LaAl2Si2 (space group #69) was studied in DFT-PBEsol, where its unit cell volume equals 376.3 Å³, its number of formula units Z equals 4 and its volume per atom equals 18.81 Å³.
Within DFT-PBEsol, Zr4InSiC2 (space group #187) is found to have a unit cell volume of 134.8 Å³ and a number of atoms in the cell of 8.
Within DFT-PBEsol, ScInTe2 (space group #166) is found to have a unit cell volume (hexagonal axes, 12 atoms) of 348.4 Å³ and a volume per atom of 29.04 Å³.
BaCoO3 (space group #63) was studied in r2SCAN+U, where its unit cell volume equals 302.4 Å³, its number of formula units Z equals 4 and its volume per atom equals 15.12 Å³.
Within DFT-r2SCAN, Zn3BN3 (space group #176) is found to have a unit cell volume of 170.2 Å³ and a number of atoms in the cell of 14.
Within DFT-r2SCAN, RhBeAl (space group #189) is found to have a unit cell volume of 111.1 Å³ and a number of formula units Z of 3.
In2GaAs2Sb (space group P3m1) was studied in r2SCAN+SOC, where its unit cell volume equals 172.4 Å³, its number of atoms in the cell equals 6 and its volume per atom equals 28.73 Å³.
Y5Ac4Rh3Au3 (space group R3) was studied in DFT-r2SCAN, where its unit cell volume (hexagonal axes) equals 1264 Å³ and its number of formula units Z equals 3.
SrZrF6 (space group P21/m) was studied in DFT-r2SCAN, where its unit cell volume (Z = 2) equals 209.6 Å³.
Nb2B (space group #166) was studied in HSE12s, where its unit cell volume (hexagonal axes) equals 253.6 Å³ and its number of formula units Z equals 6.
Within SevenNet-l3i5 (machine-learned potential), NaY2FeO6 (space group #148) is found to have a unit cell volume (hexagonal axes) of 374.4 Å³ and a number of formula units Z of 3.
Within DFT-PBEsol, Zr2NbSi2 (space group P4/mbm) is found to have a unit cell volume of 173.1 Å³ and a number of atoms in the cell of 10.
Within DFT-HSE06, Sc6In3PN2 (space group #12) is found to have a unit cell volume of 446.4 Å³ and a number of formula units Z of 2.
CaIrB (space group #198) was studied in DFT-r2SCAN, where its unit cell volume (12 atoms) equals 197.8 Å³ and its volume per atom equals 16.48 Å³.
Within r2SCAN+rVV10, Th2TlC2Te2 (space group #12) is found to have a unit cell volume (14 atoms) of 363.9 Å³.
Ta (space group #194) was studied in spline MEAM (force field), where its unit cell volume equals 228.1 Å³ and its number of atoms in the cell equals 12.
Ag3SbSe4 (space group #31) was studied in r2SCAN+rVV10, where its unit cell volume (16 atoms) equals 417.0 Å³ and its volume per atom equals 26.06 Å³.
Within MACE-MPA-0 (machine-learned potential), face-centered cubic Ni is found to have a unit cell volume (4 atoms) of 43.66 Å³.
Within MS2, ZnO (space group F-43m) is found to have a unit cell volume of 95.07 Å³ and a number of atoms in the cell of 8.
Ga4As3Sb (space group #115) was studied in DFT-PBEsol, where its unit cell volume equals 194.7 Å³, its number of formula units Z equals 1 and its volume per atom equals 24.34 Å³.
BeZn3Te4 (space group P-4m2) was studied in DFT-r2SCAN, where its unit cell volume equals 216.3 Å³, its number of formula units Z equals 1 and its volume per atom equals 27.04 Å³.
Within DFT-r2SCAN, Zr2RhCu (space group P21/m) is found to have a unit cell volume of 143.0 Å³ and a number of formula units Z of 2.
Within DFT-PBE, CrSn2 (space group #70) (remark: not the ground state) is found to have a unit cell volume (48 atoms) of 953.5 Å³.
Within r2SCAN+U, CaNi2O3(O2) (space group #59) is found to have a unit cell volume (16 atoms) of 205.6 Å³.
Hg3Al3S3IBr2 (space group #157) was studied in DFT-PBEsol, where its unit cell volume equals 331.9 Å³ and its number of formula units Z equals 1.
Within SevenNet-0+D3(BJ) (machine-learned potential), InSb2S4Cl (space group C2/m) is found to have a unit cell volume (32 atoms) of 749.1 Å³.
In2SnTe4 (space group I422) was studied in r2SCAN+rVV10, where its unit cell volume equals 467.7 Å³ and its number of atoms in the cell equals 14.
Cs2KZrOF5 (space group #107) was studied in SevenNet-l3i5+D3(BJ) (machine-learned potential), where its unit cell volume (Z = 2) equals 411.5 Å³.
ordered HgS0.5Se0.5 (space group #156) was studied in Stillinger-Weber (force field), where its unit cell volume (4 atoms) equals 106.3 Å³.
Zn2GaAl (space group C2/m) was studied in MACE-MPA-0 (machine-learned potential) (remark: doubtful: it relaxed to a cell whose proportions differ from the given one's by over 8%), where its unit cell volume equals 131.9 Å³ and its number of formula units Z equals 2.
Within SevenNet-l3i5+D3(BJ) (machine-learned potential), Li6NBr3 (space group C2/m) is found to have a unit cell volume of 350.2 Å³ and a number of formula units Z of 2.
Within DFT-r2SCAN, In2Si2O7 (space group Fd-3m) is found to have a unit cell volume (88 atoms) of 838.6 Å³.